We ran r2SCAN+D3(BJ) on cupric sulfate (#11) (remark: not the ground state) and found that its cell volume (12 atoms) is 148.3 Å³.